Calculated properties

## UInMgCl6 (P-31c, trigonal)
HSE06 results
calculated smallest direct band-gap energy E_g,dir: 3.07 eV

## Fe4LiNa3O12 (R3, rhombohedral)
HSE06 results
calculated smallest direct band-gap energy E_g,dir: 2.71 eV

## HfPbNa2Cl8 (P2/m, monoclinic)
HSE06 results
calculated smallest direct band-gap energy E_g,dir: 3.61 eV
calculated band gap with SOC: 3.36 eV
calculated minimum vertical band gap in the presence of SOC: 3.38 eV

## CaAgRb2Cl5 (Cmc21, orthorhombic)
HSE06 results
calculated smallest direct band-gap energy E_g,dir: 4.62 eV
calculated band gap with SOC: 4.57 eV

## BaAg2Se2 (Pnma)
HSE06 results
calculated smallest direct band-gap energy E_g,dir: 1.14 eV
calculated band gap with SOC: 1.11 eV

## Y3O3Te (R-3, rhombohedral)
HSE06 results
calculated smallest direct band-gap energy E_g,dir: 1.12 eV
calculated band gap with SOC: 0.44 eV
calculated minimum vertical band gap in the presence of SOC: 1.12 eV

## CsPbScCl6 (P312)
HSE06 results
calculated smallest direct band-gap energy E_g,dir: 5.01 eV
calculated band gap with SOC: 4.53 eV
calculated minimum vertical band gap in the presence of SOC: 4.53 eV

## NiTaCs2Se4 (C2/c, monoclinic)
HSE06 results
calculated smallest direct band-gap energy E_g,dir: 2.44 eV
calculated band gap with SOC: 2.43 eV

## Ge2WO5 (P-1, triclinic)
r²SCAN results
calculated smallest direct band-gap energy E_g,dir: 0.84 eV

## Mg3EuSiN4 (I41/a, tetragonal)
HSE06 results
calculated smallest direct band-gap energy E_g,dir: 2.19 eV

## Mo2VNaO8 (C2/m, monoclinic)
HSE06 results
calculated smallest direct band-gap energy E_g,dir: 2.55 eV

## Fe2O7C2 (C2/c, monoclinic)
r2SCAN+U+rVV10 results
calculated smallest direct band-gap energy E_g,dir: 2.94 eV